Q: What does r2SCAN+rVV10 give for VTiPtSe6 (vanadium titanium platinum selenide) [P3m1] (remark: another spin order may be lower)?
A: The total magnetic moment is 1.15 μB per formula unit.

Q: What does r2SCAN give for Hf2Sb (hafnium antimonide) [Pnnm]?
A: The total magnetic moment is 0.00 μB per formula unit.

Q: What does r2SCAN+rVV10 give for AgTe3 (silver telluride) [P4/mmm]?
A: The total magnetic moment is 0.00 μB per formula unit.

Q: What does r2SCAN give for In3SnO6 [R-3]?
A: The total magnetic moment is 0.00 μB per formula unit.

Task: estimate the SCAN result for intermetallic PdFe [P-6m2] (remark: another spin order may be lower).
Answer: total magnetic moment 3.25 μB per formula unit

Task: estimate the r2SCAN result for LiLaSiO4 [Cc].
Answer: total magnetic moment 0.00 μB per formula unit

Q: What does HISS give for intermetallic Co2InAg3Au4 [Amm2] (remark: not the ground state)?
A: The total magnetic moment is 4.86 μB per formula unit.

Q: What does PBEsol give for intermetallic CoAl4Ni2Cu [P4mm]?
A: The total magnetic moment is 0.50 μB per formula unit.

Task: estimate the r2SCAN+U result for CrVO5 [Cc].
Answer: total magnetic moment 0.00 μB per formula unit

Q: What does r2SCAN give for ScRuH (scandium ruthenium hydride) [Pmma]?
A: The total magnetic moment is 0.00 μB per formula unit.

Task: estimate the r2SCAN result for silver(I) selenide [Pnma].
Answer: total magnetic moment 0.00 μB per formula unit

Q: What does r2SCAN give for CdInSbTe [R3m]?
A: The total magnetic moment is 0.00 μB per formula unit.

Task: estimate the PBE+U result for CoZrO3 (cobalt zirconium oxide) [R3c].
Answer: total magnetic moment 0.00 μB per formula unit

Task: estimate the HSE06 result for Na2S7 (sodium sulfide) [Pbcn].
Answer: total magnetic moment 0.00 μB per formula unit

Task: estimate the r2SCAN result for KMgAlF6 (potassium magnesium aluminum fluoride) [Imma].
Answer: total magnetic moment 0.00 μB per formula unit

Q: What does r2SCAN give for intermetallic Ca2MgSn [Fm-3m]?
A: The total magnetic moment is 0.00 μB per formula unit.